DFT results

compound & space group & system & functional & remark & result \\
\hline
AgAuS4 & P2/c & at 600 K & r2SCAN & - & lattice thermal conductivity within one 100 nm grain (a) 0.86 W/(m K); lattice thermal conductivity within one 100 nm grain (b) 0.40 W/(m K); lattice thermal conductivity within one 100 nm grain (c) 1.2 W/(m K) \\
BiCuTe2 & Pnma & - & r2SCAN & - & volume 30.4 Å³/atom \\
Y$_2$CoMnCSi$_2$ & Cm & - & HSE06 & - & density of states within about 0.2 eV of the Fermi level 0.283 states/eV per atom \\
Cd$_2$Sn$_2$Sb$_3$P & C2 & - & r²SCAN+rVV10 & without LO-TO splitting & highest zone-center phonon 309 cm-1 \\
Ba2InAl4Ge3 & P-4m2 & - & r2SCAN & - & electrons per atom (filled shells, Al 3p) 2.1; band centre from the Fermi level (filled shells, Al 3p) -4.14 eV; electrons per atom (filled shells, Ge 4s) 1.4; band centre from the Fermi level (filled shells, Ge 4s) -8.93 eV; electrons per atom (filled shells, Ge 4p) 3.1; band centre from the Fermi level (filled shells, Ge 4p) -3.46 eV \\
defect chalcopyrite CdAl$_2$Te$_4$ & - & In$_{\mathrm{Cd}}$ & r²SCAN+rVV10 with HSE06 band edges & - & emission width at 300 K (hole capture at charge 0) 0.33 eV \\
Sb (0001) (R$\bar{3}$m) on an YPt$_3$ (111) (Pm$\bar{3}$m) substrate & - & - & r²SCAN+rVV10 & - & work of separation 1.78 J/m²; shortest distance across 2.57 Å; contact potential -0.02 eV \\
RbZnBP$_2$O$_8$ & P$\bar{1}$ & at T = 300 K & r2SCAN & - & median speed (heat carriers along the worst direction) 1.4 km/s; median lifetime (heat carriers along the worst direction) 6.5 ps \\
Cd$_5$OSe$_4$ & I$\bar{4}$m2 & - & LDA & - & lowest optical phonon at the zone centre (negative if imaginary) 31.23 cm⁻¹ \\
K3RbSeTe & R3m & - & MACE-MPA-0 (machine-learned potential) & - & transverse speed of sound in a polycrystal 1.664 km/s; elastic Debye temperature 155.7 K \\
wurtzite-stannite Ag$_2$HgSnSe$_4$ & - & electrons in the conduction band & HSE06 with spin–orbit coupling & - & Seebeck coefficient at 300 K (doping 1e+18 per cm³) -154 μV/K; Seebeck coefficient at 300 K (doping 1e+19 per cm³) -58 μV/K \\
krieselite (Al$_2$GeO$_4$F$_2$) & - & Mg$_{\mathrm{Al}}$ & HSE06 & further charges may be stable & transition level above valence band (0/-1) 0.96 eV; transition level below conduction band (0/-1) 5.51 eV \\